DFT results

compound	space group	functional	result
B1 magnesium monoxide	-	PET-OMAD-S (machine-learned potential)	volume of the conventional unit cell 75.06 Å³; number of formula units Z 4
CsNi₂S₂	I4/mmm	PBE	cell volume 208.4 Å³; number of atoms in the cell 10